According to r2SCAN meta-GGA, tetragonal Ba$_2$CuIO$_6$ in I4/mmm has a calculated E$_{gap}$ with SO coupling of 0.00 eV. According to GGA-PBEsol, trigonal Si$_3$C in P$\bar{3}$m1 has a lowest Γ-point phonon frequency excluding acoustic modes (imaginary reported as negative) of 90.92 cm^-1. According to r2SCAN+rVV10, MgTe$_2$(100) [Pa$\bar{3}$] on SrS(100) [Fm$\bar{3}$m] has a work of interfacial separation of 0.333 J m-2, a minimum interfacial distance of 3.01 angstrom and an interface dipole barrier of 0.817 eV. According to HSE06 hybrid DFT, orthorhombic PbMgF$_4$ in Cmcm (in the unit cell of BaMgF$_4$) has a calculated minimum vertical band gap of 6.667 eV.